Task: estimate the a hydrogen-like model (on r2SCAN+rVV10's band mass) result for a hydrogen interstitial defect (H_i) in Ag2In2Se3S (C2) (remark: a hydrogen-like estimate).
Answer: defect's deepest level, from the nearer band edge 0.01 eV and defect's donor level, below the conduction-band bottom 0.01 eV